Computed values

| Crystal | Space group | Case | Functional | Lowest Γ-point optical phonon frequency (PBEsol, negative if imaginary) [cm^-1] | PBEsol maximum zone-center phonon frequency without the nonanalytic term [cm^-1] | Lowest cell-doubling zone-boundary phonon frequency from PBEsol (imaginary frequencies given as negative) [cm^-1] | GGA-PBEsol frequency of the leading phonon instability (negative, 0 if absent) [cm^-1] | Upper edge of the PBEsol phonon spectrum [cm^-1] |
|---|---|---|---|---|---|---|---|---|
| tetragonal Ba1 Ni2 P8 | I4/mmm | element: Ba | PBEsol, harmonic | -19 | 532 | -29 | -29 | 532 |